We ran SevenNet-l3i5 (machine-learned potential) on NaTaSO₂ (P4/mmm) and found that its unit-cell volume (5 atoms) is 78.77 Å³.

When Ca₂Pt₉B₅ (P3m1) is calculated with r2SCAN, the unit cell volume (16 atoms) is 243.8 Å³.

We ran PBEsol on Ga4NAs2Bi (I-42m) and found that its unit cell volume (16 atoms) is 332.2 Å³ and its volume per atom is 20.76 Å³.

When AlGa₃O₆ (R3) is calculated with r2SCAN, the volume of the unit cell (hexagonal axes) is 281.8 Å³ and the number of formula units Z is 3.

We ran PET-MAD-S 1.6 (machine-learned potential) on GaB₄P₅ (Cm) and found that its cell volume V is 261.6 Å³ and its number of formula units Z is 2.

When HfSn₄Se₉Te (P3m1) is calculated with LDA, the unit cell volume is 373.9 Å³ and the number of formula units Z is 1.

We ran PET-OMAD-S (machine-learned potential) on HfMoN₂ (P-3m1) and found that its unit cell volume (Z = 1) is 42.88 Å³.

When Pt₈GeSi₇ (Cm) is calculated with PBEsol, the cell volume (32 atoms) is 481.7 Å³ and the volume per atom is 15.05 Å³.

We ran r2SCAN on GdKS₂ (R-3m) and found that its unit cell volume (hexagonal axes) is 317.7 Å³, its number of formula units Z is 3 and its volume per atom is 26.47 Å³.

We ran PET-OMAD-S (machine-learned potential) on CdSn₄Te₅ (I4) and found that its unit cell volume (Z = 2) is 601.5 Å³ and its volume per atom is 30.08 Å³.

We ran r2SCAN on BaSr₃Zn₃F₁₄ (P31m) and found that its cell volume V (Z = 1) is 292.6 Å³.

We ran MACE-MPA-0 (machine-learned potential) on Li2TlI2Cl (I-42m) and found that its cell volume V (Z = 4) is 772.8 Å³.

We ran r²SCAN+rVV10 on ZnIn₂SnSb₄ (I-4) and found that its unit cell volume (16 atoms) is 525.0 Å³ and its volume per atom is 32.81 Å³.

When Sc₄Pb₃ (I-43d) is calculated with r2SCAN, the unit-cell volume is 695.0 Å³ and the number of atoms in the cell is 28.

When LuCl₃ (R-3) is calculated with r²SCAN+D4, the conventional cell volume (hexagonal axes, Z = 6) is 695.3 Å³ and the volume per atom is 28.97 Å³.

When Mo₄Se₃Te₅ (Pm) is calculated with rVV10, the conventional cell volume is 297.5 Å³ and the number of atoms in the cell is 12.